Calculated properties

compound & symmetry & functional & B/G ratio & longitudinal speed of sound [km/s] & sound velocity v$_T$ (shear mode) [km/s] & average speed of sound [km/s] & Debye characteristic temperature [K] & glass limit of κ$_{lat}$ [W/m·K] \\
\hline
Ba$_2$W$_3$O$_{10}$ & C2/m & r2SCAN+U & 2.04 & 5.05 & 2.75 & 3.07 & 382 & 1.0 \\